Computed values

V₃Rh₇ in C2/m
functional: r²SCAN
V–Rh nearest-neighbor distance: 2.57 Å

UO2F2 in R-3m
functional: r²SCAN+rVV10
remark: without LO-TO splitting
highest Γ-point phonon frequency: 968 1/cm

SrZn₂Sb₂ in Pnma, temperature: 300, bands: hse06, carriers: electrons, doping: 19
functional: r²SCAN's bands fitted to HSE06's (with spin-orbit coupling)
Eg of the adopted band structure in HSE06 with spin-orbit interaction: 0.48 eV

CsNaGe₂Br₆ in C2/c
functional: r²SCAN+rVV10
E_f: -1.09 eV/atom